At the r2SCAN+U shifted to the HSE06 gap level, Cs2PbMnF6 [Fm-3m] shows a refractive index at long wavelengths of 1.65, an electronic permittivity of 2.71, a refractive index at 589 nm of 1.67, a Abbe number of 39, an onset of direct absorption at 1 per μm of 5.05 eV and a calculated onset above band gap of 0.20 eV.
According to r2SCAN+rVV10 shifted to the HSE06 gap, KLuPo$_{2}$ [P6$_{3}$/mmc, hexagonal] has a refractive index at long wavelengths of 2.73, an electronic permittivity of 7.43, a refractive index at 589 nm of 3.25, a birefringence at long wavelengths of 0.192, a birefringence at 589 nm of 0.467 and an onset of direct absorption at 1 per μm of 2.30 eV.
According to r2SCAN+rVV10 shifted to the HSE06 gap, Rb$_{5}$Nb$_{2}$S$_{4}$Br$_{9}$ [Immm, orthorhombic] has a refractive index at long wavelengths of 2.00, an electronic permittivity of 4.02, a refractive index at 589 nm of 2.09, a birefringence at long wavelengths of 0.090, a birefringence at 589 nm of 0.130 and an onset of direct absorption at 1 per μm of 3.26 eV.
According to r2SCAN+U shifted to the HSE06 gap, K$_{3}$AgNi$_{2}$F$_{9}$ [C2/m, monoclinic] has a refractive index at long wavelengths of 1.71, an electronic permittivity of 2.92, a refractive index at 589 nm of 2.01, a birefringence at long wavelengths of 0.215, a birefringence at 589 nm of 0.529 and an onset of direct absorption at 1 per μm of 2.02 eV.
According to r2SCAN shifted to the HSE06 gap, Ba$_{4}$NpZr$_{3}$O$_{12}$ [Im$\bar{3}$m, cubic] has a refractive index at long wavelengths of 2.03, an electronic permittivity of 4.10, a refractive index at 589 nm of 2.07, a Abbe number of 27, an onset of direct absorption at 1 per μm of 3.26 eV and a calculated onset above band gap of 0.04 eV.
According to r2SCAN shifted to the HSE06 gap, CuMo$_{2}$SbO$_{8}$ [C2/c, monoclinic] has a refractive index at long wavelengths of 2.87, an electronic permittivity of 8.26, a refractive index at 589 nm of 2.87, a birefringence at long wavelengths of 0.525, a birefringence at 589 nm of 1.185 and an onset of direct absorption at 1 per μm of 1.61 eV.
At the r2SCAN shifted to the HSE06 gap + spin-orbit coupling level, Tl$_{4}$CdI$_{6}$ [P4/mnc, tetragonal] shows a refractive index at long wavelengths of 2.56, an electronic permittivity of 6.54, a refractive index at 589 nm of 2.83, a birefringence at long wavelengths of 0.022, a birefringence at 589 nm of 0.031 and an onset of direct absorption at 1 per μm of 2.77 eV.
At the r2SCAN+U+rVV10 shifted to the HSE06 gap level, RbTl2CrCl6 [P21/c] shows a refractive index at long wavelengths of 1.91, an electronic permittivity of 3.64, a refractive index at 589 nm of 1.97, a birefringence at long wavelengths of 0.021, a birefringence at 589 nm of 0.029 and a Abbe number of 21.
At the r2SCAN+rVV10 shifted to the HSE06 gap level, C9H15NO7 [P21] shows a refractive index at long wavelengths of 1.67, an electronic permittivity of 2.80, a refractive index at 589 nm of 1.70, a birefringence at long wavelengths of 0.202, a birefringence at 589 nm of 0.225 and a Abbe number of 31.
At the r2SCAN shifted to the HSE06 gap + spin-orbit coupling level, TlP$_{2}$IO$_{8}$ [C2/m, monoclinic] shows a refractive index at long wavelengths of 2.00, an electronic permittivity of 4.02, a refractive index at 589 nm of 2.10, a birefringence at long wavelengths of 0.121, a birefringence at 589 nm of 0.160 and a Abbe number of 12.
According to r2SCAN shifted to the HSE06 gap, CaTiOsO$_{6}$ [C2, monoclinic] has a refractive index at long wavelengths of 2.56, an electronic permittivity of 6.54, a refractive index at 589 nm of 2.26, a birefringence at long wavelengths of 0.550, a birefringence at 589 nm of 0.703 and an onset of direct absorption at 1 per μm of 1.51 eV.
According to r2SCAN+U+rVV10 shifted to the HSE06 gap, Rb3MnCl7 [P4/mbm] has a refractive index at long wavelengths of 1.92, an electronic permittivity of 3.68, a refractive index at 589 nm of 2.17, a birefringence at long wavelengths of 0.021, a birefringence at 589 nm of 0.209 and an onset of direct absorption at 1 per μm of 1.90 eV.